Computed values

| compound | symmetry | system | functional | remark | result |
|---|---|---|---|---|---|
| c-BN | - | N-site C | HSE06 | further charges may be stable | zero phonon line (electron capture at charge 0) 4.69 eV; relaxation energy (electron capture at charge 0) 0.68 eV; mean phonon energy (electron capture at charge 0) 138 meV; lower bound on the Huang Rhys factor (electron capture at charge 0) 4.9; classical barrier to nonradiative capture (electron capture at charge 0) 5.86 eV; emission peak if radiative (electron capture at charge 0) 4.01 eV |
| Ba2TmNbO6 | Fm-3m | O vacancy | r2SCAN with HSE06 band edges | further charges may be stable | zero phonon line (hole capture at charge +1) 3.37 eV; relaxation energy (hole capture at charge +1) 1.06 eV; mean phonon energy (hole capture at charge +1) 52 meV; lower bound on the Huang Rhys factor (hole capture at charge +1) 20.3; classical barrier to nonradiative capture (hole capture at charge +1) 1.25 eV; emission peak if radiative (hole capture at charge +1) 2.30 eV |
| Mg3ZnO4 | Pmmm | Mg vacancy, site 1a at 0 0 0 | r2SCAN with HSE06 band edges | further charges may be stable | zero phonon line (electron capture at charge -1) 3.86 eV; relaxation energy (electron capture at charge -1) 1.08 eV; mean phonon energy (electron capture at charge -1) 64 meV; lower bound on the Huang Rhys factor (electron capture at charge -1) 16.9; classical barrier to nonradiative capture (electron capture at charge -1) 1.79 eV; emission peak if radiative (electron capture at charge -1) 2.78 eV |
| Rb3PdH5 | P4/mbm, No. 127 | Pd self-interstitial | r2SCAN with HSE06 band edges | further charges may be stable | zero phonon line (electron capture at charge +1) 2.91 eV; relaxation energy (electron capture at charge +1) 0.87 eV; mean phonon energy (electron capture at charge +1) 95 meV; classical barrier to nonradiative capture (electron capture at charge +1) 1.21 eV; emission peak if radiative (electron capture at charge +1) 2.05 eV; emission width at 300 K (electron capture at charge +1) 0.69 eV |
| Sr3Ge2B6O16 | P-1, No. 2 | Ge-site Al | r2SCAN with HSE06 band edges | further charges may be stable | zero phonon line (electron capture at charge 0) 4.94 eV; relaxation energy (electron capture at charge 0) 1.37 eV; mean phonon energy (electron capture at charge 0) 94 meV; lower bound on the Huang Rhys factor (electron capture at charge 0) 14.7; classical barrier to nonradiative capture (electron capture at charge 0) 2.32 eV; emission peak if radiative (electron capture at charge 0) 3.57 eV |
| β-SiC | - | interstitial Ni | r2SCAN with HSE06 band edges | further charges may be stable | zero phonon line (electron capture at charge +1) 1.54 eV; relaxation energy (electron capture at charge +1) 0.21 eV; mean phonon energy (electron capture at charge +1) 94 meV; lower bound on the Huang Rhys factor (electron capture at charge +1) 2.2; classical barrier to nonradiative capture (electron capture at charge +1) 2.13 eV |
| Ag2CdZn3Ga2S8 | P1, No. 1 | S vacancy, position 1a, x/a = 0.39, y/b = 0.01, z/c = 0.01 | r2SCAN with HSE06 band edges | further charges may be stable | zero phonon line (hole capture at charge +1) 1.51 eV; classical barrier to nonradiative capture (hole capture at charge +1) 0.00 eV |
| TlLaGeSe4 | Pbca | La on Ge's site | r2SCAN+rVV10 with HSE06 band edges | - | zero phonon line (electron capture at charge 0) 1.30 eV; relaxation energy (electron capture at charge 0) 0.55 eV; mean phonon energy (electron capture at charge 0) 18 meV; lower bound on the Huang Rhys factor (electron capture at charge 0) 30.5; classical barrier to nonradiative capture (electron capture at charge 0) 0.26 eV; emission peak if radiative (electron capture at charge 0) 0.75 eV |
| Na2CaZrSi2O7F2 | P21/c, No. 14 | Na-site Mg, reduced coordinates (0.11, 0.07, 0.12), position 4e | r2SCAN with HSE06 band edges | - | zero phonon line (hole capture at charge 0) 5.91 eV; relaxation energy (hole capture at charge 0) 1.34 eV; mean phonon energy (hole capture at charge 0) 76 meV; lower bound on the Huang Rhys factor (hole capture at charge 0) 17.6; classical barrier to nonradiative capture (hole capture at charge 0) 3.91 eV; emission peak if radiative (hole capture at charge 0) 4.57 eV |
| AgZnVO4 | I-4, No. 82 | Ag vacancy | r2SCAN with HSE06 band edges | further charges may be stable | zero phonon line (electron capture at charge 0) 2.53 eV; relaxation energy (electron capture at charge 0) 0.92 eV; mean phonon energy (electron capture at charge 0) 50 meV; classical barrier to nonradiative capture (electron capture at charge 0) 0.70 eV; emission peak if radiative (electron capture at charge 0) 1.61 eV; emission width at 300 K (electron capture at charge 0) 0.58 eV |
| ilmenite-type ZnSnO3 | R-3 | Zn vacancy | r2SCAN with HSE06 band edges | - | zero phonon line (electron capture at charge -1) 1.93 eV; relaxation energy (electron capture at charge -1) 1.03 eV; mean phonon energy (electron capture at charge -1) 54 meV; lower bound on the Huang Rhys factor (electron capture at charge -1) 19.1; classical barrier to nonradiative capture (electron capture at charge -1) 0.20 eV; emission peak if radiative (electron capture at charge -1) 0.91 eV |
| BaGa2Si2O8 | C2/c, No. 15 | O-site N, Wyckoff position 8f (0.14, 0.12, 0.73) | r2SCAN with HSE06 band edges | - | zero phonon line (hole capture at charge -1) 3.16 eV; relaxation energy (hole capture at charge -1) 1.22 eV; mean phonon energy (hole capture at charge -1) 72 meV; lower bound on the Huang Rhys factor (hole capture at charge -1) 16.9; classical barrier to nonradiative capture (hole capture at charge -1) 0.76 eV; emission peak if radiative (hole capture at charge -1) 1.93 eV |
| Ag2HgGeS4 | I-42m, No. 121 | Ge-site Cr | r2SCAN with HSE06 band edges | - | zero phonon line (electron capture at charge +1) 0.82 eV; relaxation energy (electron capture at charge +1) 0.19 eV; mean phonon energy (electron capture at charge +1) 37 meV; lower bound on the Huang Rhys factor (electron capture at charge +1) 5.1; classical barrier to nonradiative capture (electron capture at charge +1) 0.53 eV; emission peak if radiative (electron capture at charge +1) 0.63 eV |
| defect chalcopyrite HgAl2Se4 | - | Hg-site Li | r2SCAN with HSE06 band edges | further charges may be stable | zero phonon line (electron capture at charge 0) 1.72 eV; relaxation energy (electron capture at charge 0) 0.58 eV; mean phonon energy (electron capture at charge 0) 30 meV; lower bound on the Huang Rhys factor (electron capture at charge 0) 19.4; classical barrier to nonradiative capture (electron capture at charge 0) 0.56 eV; emission peak if radiative (electron capture at charge 0) 1.14 eV |
| delafossite AgScO2 | R-3m | Sc on Ag's site | r2SCAN with HSE06 band edges | - | zero phonon line (hole capture at charge +1) 2.00 eV; relaxation energy (hole capture at charge +1) 0.41 eV; mean phonon energy (hole capture at charge +1) 45 meV; classical barrier to nonradiative capture (hole capture at charge +1) 1.56 eV; emission peak if radiative (hole capture at charge +1) 1.59 eV; emission width at 300 K (hole capture at charge +1) 0.38 eV |
| CuAu-ordered Ga0.5Al0.5N | - | Ga-site vanadium | r2SCAN with HSE06 band edges | - | zero phonon line (hole capture at charge 0) 2.37 eV; relaxation energy (hole capture at charge 0) 0.76 eV; mean phonon energy (hole capture at charge 0) 80 meV; lower bound on the Huang Rhys factor (hole capture at charge 0) 9.5; classical barrier to nonradiative capture (hole capture at charge 0) 0.86 eV; emission peak if radiative (hole capture at charge 0) 1.61 eV |